Calculations on chalcopyrite MgSiAs2 with r2SCAN+rVV10 yield a volume of the conventional unit cell of 371.2 Å³ and a number of formula units Z of 4.
Calculations on PbGe9 in Cm, no. 8 with DFT (r2SCAN) yield a volume of the conventional unit cell (20 atoms) of 488.7 Å³.